| crystal | space group | system | method | result | expt. |
|---|---|---|---|---|---|
| TcPt3O6 | Cmmm | +3% biaxial strain in the (010) plane | PBEsol+DMFT | electronic specific heat coefficient 6.39 mJ/(mol K²) | - |
| Ga2Ta2Hf | P4/mbm, tetragonal | - | r²SCAN | E_above_hull 70 meV per atom; cohesion energy 5.97 eV/atom; D(E_F) 0.52 per eV per atom; unenhanced Sommerfeld coefficient γ 6.05 mJ/(mol K²); ρ_calc 13.13 g/cm^3; E_form (SOC) -0.380 eV/atom | - |
| Rh | P63/mmc, hexagonal | - | GGA-PBEsol | frequency of the lowest Γ-point optical mode (negative values denote imaginary frequencies) 96.02 cm-1; direction-averaged CLTE at 300 K 7.691 10⁻⁶/K; CTE perpendicular to c at 300 K 7.367 10⁻⁶/K; CTE ∥ c at 300 K 8.337 10⁻⁶/K; macroscopic Grüneisen parameter at 300 K 2.280; Cp (300 K) 24.80 J/(mol K) | Rh (Fm-3m): linear thermal expansion coefficient 8.5 10⁻⁶/K (electrodeposit), linear thermal expansion coefficient 8.3 10⁻⁶/K (mean coefficient), Grüneisen parameter 2.26, heat capacity 25.4 J/(mol K) (293 to 373 K); Rh (fcc, Fm-3m): linear thermal expansion coefficient 8.3 10⁻⁶/K (293 to 373 K) |
| Fe2Er3Ge3 | Cmcm, orthorhombic | - | r²SCAN | E_above_hull 59 meV per atom; D(E_F) 0.51 per eV per atom; unenhanced Sommerfeld coefficient γ 9.60 mJ/(mol K²); ρ_calc 9.04 g/cm^3; net magnetic moment excluding 4f moments 0.00 μB per formula unit | - |
| YNiCu11 | C2/m | - | r²SCAN | E_above_hull 22 meV per atom; cohesion energy 4.05 eV/atom; D(E_F) 0.38 per eV per atom; unenhanced Sommerfeld coefficient γ 11.7 mJ/(mol K²); ρ_calc 8.45 g/cm^3 | - |
| TiHf2C3 | P-3m1, trigonal | - | r²SCAN | C_V at 50 K 13.8 J/(mol K); C_V at 100 K 42.6 J/(mol K); C_V at 200 K 84.6 J/(mol K); C_V at 298 K 110.4 J/(mol K); C_V at 600 K 137.4 J/(mol K); C_V at 1000 K 145.2 J/(mol K) | - |
| Zn4PtNi15 | P4/mmm, tetragonal | - | r²SCAN | E_above_hull 41 meV per atom; cohesion energy 4.17 eV/atom; D(E_F) 0.78 per eV per atom; unenhanced Sommerfeld coefficient γ 36.6 mJ/(mol K²); ρ_calc 9.93 g/cm^3; E_form (SOC) -0.101 eV/atom | - |
| Sc2SbTe5 | C2/m, monoclinic | - | PET-MAD, harmonic, at constant volume, on a structure that the potential relaxed and DFT didn't | MLIP harmonic C_V(298 K) 193.6 J/(mol K) | - |
| AuBaSF | Cmme, orthorhombic | - | r²SCAN | C_V at 50 K 38.8 J/(mol K); C_V at 100 K 66.0 J/(mol K); C_V at 200 K 87.6 J/(mol K); C_V at 298 K 93.6 J/(mol K); C_V at 600 K 98.0 J/(mol K); C_V at 1000 K 99.2 J/(mol K) | - |
| NiIrCa | Imma, orthorhombic | - | PBEsol+DMFT | electronic specific heat coefficient 7.068 mJ/(mol K²) | - |
| Cr3MnCu2S8 | Pmna, orthorhombic | - | r²SCAN | E_above_hull 0.0 meV per atom; cohesion energy 4.10 eV/atom; D(E_F) 0.33 per eV per atom; unenhanced Sommerfeld coefficient γ 11.1 mJ/(mol K²); ρ_calc 4.14 g/cm^3 | - |
| PrCoSi | P4/nmm | - | r²SCAN+rVV10 | vibrational entropy at 50 K 7.5 J/(mol K); vibrational entropy at 100 K 26.4 J/(mol K); vibrational entropy at 200 K 61.8 J/(mol K); vibrational entropy at 298 K 87.6 J/(mol K); vibrational entropy at 600 K 137.1 J/(mol K); vibrational entropy at 1000 K 174.6 J/(mol K) | - |
| CaMn4O5 | P-1 | - | r²SCAN+U, quasi-harmonic to first order, at constant pressure, with the electrons' part, if any | C_p(300 K) from r2SCAN+U 219 J/(mol K) | - |
| Ca2BrClF2 | P4mm | - | r²SCAN+rVV10 | C_V at 50 K 31.2 J/(mol K); C_V at 100 K 79.8 J/(mol K); C_V at 200 K 123.0 J/(mol K); C_V at 298 K 136.2 J/(mol K); C_V at 600 K 146.4 J/(mol K); C_V at 1000 K 148.2 J/(mol K) | - |
| Cu4RbSe3 | P4/mmm, tetragonal | - | r²SCAN | E_above_hull 12 meV per atom; cohesion energy 3.44 eV/atom; D(E_F) 0.39 per eV per atom; unenhanced Sommerfeld coefficient γ 7.36 mJ/(mol K²); ρ_calc 5.94 g/cm^3 | - |
| Zn6LaBa2 | P6/mmm, hexagonal | - | r²SCAN | E_above_hull 78 meV per atom; cohesion energy 2.08 eV/atom; D(E_F) 1.06 per eV per atom; unenhanced Sommerfeld coefficient γ 22.59 mJ/(mol K²); ρ_calc 5.68 g/cm^3 | - |
| AlIn2Pd4La | R-3m, rhombohedral | - | r²SCAN | E_above_hull 76 meV per atom; cohesion energy 4.34 eV/atom; D(E_F) 0.49 per eV per atom; unenhanced Sommerfeld coefficient γ 9.12 mJ/(mol K²); ρ_calc 8.80 g/cm^3 | - |
| CoRh5 | P4/mmm, tetragonal | pressure: 1.5 GPa | PBEsol+DMFT | electronic specific heat coefficient 35.916 mJ/(mol K²) | - |
| Ga2ScCa | P4/mmm, tetragonal | - | r²SCAN | E_above_hull 52 meV per atom; cohesion energy 3.50 eV/atom; D(E_F) 0.48 per eV per atom; unenhanced Sommerfeld coefficient γ 4.52 mJ/(mol K²); ρ_calc 4.39 g/cm^3 | - |
| ThRhGeH | P4/nmm | - | r²SCAN | E_above_hull 0.0 meV per atom; cohesion energy 5.28 eV/atom; D(E_F) 0.43 per eV per atom; unenhanced Sommerfeld coefficient γ 4.00 mJ/(mol K²); ρ_calc 10.54 g/cm^3; E_form (SOC) -0.882 eV/atom | - |
| Ag2CuMg | I-4m2, tetragonal | - | r²SCAN | E_above_hull 68 meV per atom; cohesion energy 2.89 eV/atom; D(E_F) 0.28 per eV per atom; unenhanced Sommerfeld coefficient γ 2.64 mJ/(mol K²); ρ_calc 7.89 g/cm^3 | - |
| Al2Ni2Co | I4/mmm, tetragonal | (001) face, 7.2 Å thick | PBEsol+DMFT | electronic specific heat coefficient 11.375 mJ/(mol K²) | - |
| double perovskite TiMgNd2O6 | - | - | r²SCAN | C_V at 50 K 28 J/(mol K); C_V at 100 K 75 J/(mol K); C_V at 200 K 154 J/(mol K); C_V at 298 K 195 J/(mol K); C_V at 600 K 233 J/(mol K); C_V at 1000 K 243 J/(mol K) | - |
| Co5RhMoW | Amm2, orthorhombic | - | PBEsol+DMFT | electronic specific heat coefficient 33.464 mJ/(mol K²) | - |
| La6Se5 | C2/m, monoclinic | - | r²SCAN+rVV10 | E_above_hull 48 meV per atom; cohesion energy 5.55 eV/atom; D(E_F) 0.61 per eV per atom; unenhanced Sommerfeld coefficient γ 15.7 mJ/(mol K²); ρ_calc 6.14 g/cm^3 | - |
| ZnNi9La2 | Cmmm, orthorhombic | - | r²SCAN | E_above_hull 6 meV per atom; cohesion energy 4.53 eV/atom; D(E_F) 0.71 per eV per atom; unenhanced Sommerfeld coefficient γ 20.2 mJ/(mol K²); ρ_calc 8.47 g/cm^3 | - |
| Ta4SrS8 | P-1, triclinic | - | r²SCAN+rVV10 | E_above_hull 31 meV per atom; cohesion energy 6.06 eV/atom; D(E_F) 0.37 per eV per atom; unenhanced Sommerfeld coefficient γ 11.2 mJ/(mol K²); ρ_calc 6.79 g/cm^3; E_form (SOC) -1.444 eV/atom | - |
| ordered Sn0.5Ge0.5Se | Pmn21, orthorhombic | - | r²SCAN+rVV10 | C_V at 50 K 22.8 J/(mol K); C_V at 100 K 38.4 J/(mol K); C_V at 200 K 46.4 J/(mol K); C_V at 298 K 48.2 J/(mol K); C_V at 600 K 49.4 J/(mol K); C_V at 1000 K 49.8 J/(mol K) | - |
| MgK6O4 | P63mc, hexagonal | - | r²SCAN | C_V at 50 K 64 J/(mol K); C_V at 100 K 148 J/(mol K); C_V at 200 K 222 J/(mol K); C_V at 298 K 248 J/(mol K); C_V at 600 K 267 J/(mol K); C_V at 1000 K 272 J/(mol K) | - |
| RbYSe2O6 | Pnma, orthorhombic | - | r²SCAN | vibrational entropy at 50 K 34 J/(mol K); vibrational entropy at 100 K 91 J/(mol K); vibrational entropy at 200 K 187 J/(mol K); vibrational entropy at 298 K 260 J/(mol K); vibrational entropy at 600 K 411 J/(mol K); vibrational entropy at 1000 K 532 J/(mol K) | - |
| La4N2S3 | Pnnm | - | r²SCAN | C_V at 50 K 55.8 J/(mol K); C_V at 100 K 123.3 J/(mol K); C_V at 200 K 181.8 J/(mol K); C_V at 298 K 201.6 J/(mol K); C_V at 600 K 218.7 J/(mol K); C_V at 1000 K 222.3 J/(mol K) | - |
| Hf3TiZn4 | P4/mmm | - | r²SCAN | E_above_hull 20 meV per atom; cohesion energy 3.94 eV/atom; D(E_F) 0.23 per eV per atom; unenhanced Sommerfeld coefficient γ 4.32 mJ/(mol K²); ρ_calc 10.3 g/cm^3; E_form (SOC) -0.232 eV/atom | - |